DFT results

1. orthorhombic As4Ca2CsRb3Sr2 (space group Fmm2): r2SCAN meta-GGA cell volume V (48 atoms) 1818 Å³